At the DFT-r2SCAN level, a (1 0 0)-oriented cubic MgZrF6 surface (terminated by a half-occupied layer of F, with MgZrF4 beneath, from the bulk band edges) shows a surface ionization potential (IP) of 10.69 eV.